Calculated properties

BaIn (Cmcm, no. 63) / PBEsol / unit cell volume 305.0 Å³ / number of atoms in the cell 8
Zn3GeAl (P63mc) / PBEsol / volume of the conventional unit cell (10 atoms) 156.0 Å³
Ge5Si (P3m1, no. 156) / rev-vdW-DF2 / cell volume V 140.8 Å³ / number of formula units Z 1
TiGe (F-43m, no. 216) / PBEsol / unit cell volume 191.3 Å³ / number of atoms in the cell 8